Calculations on Li2CdSnBr6 (R3) with rev-vdW-DF2 yield a unit cell volume (hexagonal axes) of 832.2 Å³ and a number of formula units Z of 3.

Calculations on LaCd (R-3m) with DFT-PBEsol yield a unit cell volume (hexagonal axes, 6 atoms) of 172.6 Å³.